{"formula": "GePb₅Sn₄", "sg": "R3m, #160", "xc": "r2SCAN", "conventional cell volume (hexagonal axes) [Å³]": 1121, "number of atoms in the cell": 30}
{"formula": "GeInOSc", "sg": "R3̄m, #166", "xc": "r2SCAN", "conventional cell volume (hexagonal axes) [Å³]": 448.5, "number of formula units Z": 6}
{"formula": "Bi2GeSe4", "sg": "R-3m", "xc": "r²SCAN+rVV10", "conventional cell volume (hexagonal axes, Z = 3) [Å³]": 567.2}
{"formula": "CaO₆SrZr₂", "sg": "P4/mmm, #123", "xc": "rigid-ion Morse (force field)", "conventional cell volume [Å³]": 142.1, "number of formula units Z": 1}
{"formula": "N₂TiV", "sg": "P4/mmm, #123", "xc": "PET-OMat-S (machine-learned potential)", "conventional cell volume (Z = 1) [Å³]": 36.86}
{"formula": "AlGaMgSSe₂Te", "sg": "P1, #1", "xc": "PET-MAD-S 1.6 (machine-learned potential)", "conventional cell volume [Å³]": 184.9, "number of atoms in the cell": 7}
{"formula": "HgAl2O4", "sg": "P-42m", "xc": "PBEsol", "conventional cell volume (Z = 1) [Å³]": 94.64}
{"formula": "CdS₄Sc₂ thiospinel", "xc": "optB88-vdW", "conventional cell volume [Å³]": 1261, "number of atoms in the cell": 56}
{"formula": "Al₃NiY₃Zn₂", "sg": "P6̄2m, #189", "xc": "r2SCAN", "conventional cell volume [Å³]": 175.3, "number of atoms in the cell": 9}
{"formula": "Sn₂Ta", "sg": "I4/mcm, #140", "xc": "PBEsol", "conventional cell volume [Å³]": 261.5, "number of formula units Z": 4}
{"formula": "Br₃Mg₂PSn", "sg": "P4/mmm, #123", "xc": "LDA", "conventional cell volume (7 atoms) [Å³]": 169.5}
{"formula": "CdMg₂Pd₃Zn₂", "sg": "Immm, #71", "xc": "PBEsol", "conventional cell volume (16 atoms) [Å³]": 245.6, "volume per atom [Å³]": 15.35}
{"formula": "La2Ni3Ge", "sg": "R-3m", "xc": "r2SCAN", "conventional cell volume (hexagonal axes) [Å³]": 313.9, "number of formula units Z": 3}
{"formula": "Cu6MnTaSe8", "sg": "F-43m", "xc": "HSE06", "conventional cell volume [Å³]": 1499, "number of formula units Z": 4}
{"formula": "Cu₃GaO₆", "sg": "P2/m, #10", "xc": "r2SCAN", "conventional cell volume [Å³]": 99.80, "number of formula units Z": 1, "volume per atom [Å³]": 9.980}
{"formula": "BrF₂IPdRb₂", "sg": "Pm, #6", "xc": "PBEsol", "conventional cell volume [Å³]": 197.7, "number of formula units Z": 1}
{"formula": "dicesium trisulfide", "sg": "Cmc2₁, #36", "xc": "PBE", "conventional cell volume (20 atoms) [Å³]": 737.2}
{"formula": "CuSiY", "sg": "P6₃/mmc, #194", "xc": "r2SCAN", "conventional cell volume [Å³]": 111.8, "number of formula units Z": 2}
{"formula": "tin monoarsenide", "sg": "R3m, #160", "xc": "LDA", "conventional cell volume (hexagonal axes, 12 atoms) [Å³]": 324.1}
{"formula": "RbKZrF6", "sg": "P312", "xc": "PET-MAD-S 1.6 (machine-learned potential)", "conventional cell volume (Z = 1) [Å³]": 186.8}
{"formula": "AgAuNiIn", "sg": "P3m1", "xc": "r2SCAN", "conventional cell volume (Z = 1) [Å³]": 68.10}
{"formula": "AgCo₄IrTi₂", "sg": "P4/mmm, #123", "xc": "PBEsol", "conventional cell volume (8 atoms) [Å³]": 98.88, "volume per atom [Å³]": 12.36}
{"formula": "orthorhombic Ag₈Se₆Sn", "xc": "vdW-DF3-opt2", "remark": "it relaxed far from the starting structure", "conventional cell volume (Z = 2) [Å³]": 683.4}
{"formula": "GaLi₂MnSe₄", "sg": "P2/m, #10", "xc": "r2SCAN", "conventional cell volume (8 atoms) [Å³]": 152.7}
{"formula": "AlBGaInSb₄", "sg": "Pm, #6", "xc": "PBEsol", "conventional cell volume [Å³]": 216.4, "number of formula units Z": 1, "volume per atom [Å³]": 27.05}
{"formula": "Na2O", "sg": "Fm-3m", "xc": "AM05", "conventional cell volume (12 atoms) [Å³]": 172.2}
{"formula": "Al₂CuNi", "sg": "Fm3̄m, #225", "xc": "HSE06", "conventional cell volume (Z = 4) [Å³]": 198.3}
{"formula": "K₃NaS₂", "sg": "P4₂/mcm, #132", "xc": "HSEsol", "conventional cell volume (12 atoms) [Å³]": 362.6, "volume per atom [Å³]": 30.22}
{"formula": "Cu₆Te₈TiW", "sg": "F4̄3m, #216", "xc": "r2SCAN", "conventional cell volume (64 atoms) [Å³]": 1670}
{"formula": "In₂₀Nb₇Zr", "sg": "Amm2, #38", "xc": "r2SCAN", "conventional cell volume [Å³]": 1226, "number of formula units Z": 2}
{"formula": "O₁₆Sn₃TiZr₄", "sg": "Pmm2, #25", "xc": "r2SCAN", "conventional cell volume (24 atoms) [Å³]": 295.2}
{"formula": "NiCu", "sg": "Pmma", "xc": "EAM (force field)", "conventional cell volume (Z = 2) [Å³]": 46.12}